Computed values

Li2Rb2SiO4 (space group P-1, triclinic) by r2SCAN with HSE06 band edges (remark: only lower bounds) => p-type pinning energy E_pin(p) − E_VBM 0.79 eV, n-type Fermi-level limit below the conduction band edge 1.25 eV
aragonite-type barium carbonate by r2SCAN with HSE06 band edges (remark: only lower bounds) => p-type pinning energy E_pin(p) − E_VBM 0.25 eV